First-principles data

BaCuMgF7 [P21/c]
functional: r2SCAN meta-GGA
hull distance: 0.0 meV atom⁻¹
atomization energy per atom: 4.50 eV/atom
theoretical density: 4.69 g cm⁻³

Sr2AgCuS2F2 [P-4m2]
functional: r2SCAN meta-GGA
hull distance: 34 meV atom⁻¹
atomization energy per atom: 4.51 eV/atom
theoretical density: 5.21 g cm⁻³

Ca2MnGeO6 [P21/c]
functional: r²SCAN+U
hull distance: 50 meV atom⁻¹
theoretical density: 4.87 g cm⁻³

CuBe2F6 [C2/c]
functional: r²SCAN+U
hull distance: 25 meV atom⁻¹
theoretical density: 3.28 g cm⁻³

Sr2Mg2P3 [C2/m]
functional: r2SCAN meta-GGA
hull distance: 32 meV atom⁻¹
atomization energy per atom: 3.60 eV/atom
theoretical density: 3.12 g cm⁻³

ScInS2 [R-3m]
functional: r2SCAN meta-GGA
hull distance: 49 meV atom⁻¹
atomization energy per atom: 4.58 eV/atom
theoretical density: 4.10 g cm⁻³

Yb2ScTaO6 [P21/c]
functional: r2SCAN meta-GGA
hull distance: 13 meV atom⁻¹
atomization energy per atom: 6.79 eV/atom
theoretical density: 9.11 g cm⁻³
formation energy with SOC: -3.476 eV/atom